Simulation summary

When RbTl2NbO4 in Imm2 is calculated with PBEsol, with HSE06's band energies, the relative contribution of acoustic phonons to the resistivity for conduction electrons, to the nearest 5 per cent is 5 %, the electron momentum relaxation time is 6 fs, the best-axis electron mobility from a full-matrix-element calculation is 24 cm² V⁻¹ s⁻¹, the magnitude of the Seebeck coefficient at an electron concentration of 10¹⁸ cm⁻³ in that model is 450 μV/K, the conduction-band density-of-states mass from the HSE06 band structure is 0.84 mₑ and the electron mobility weighted by the density-of-states effective mass to the power 3/2 is 12 cm² V⁻¹ s⁻¹.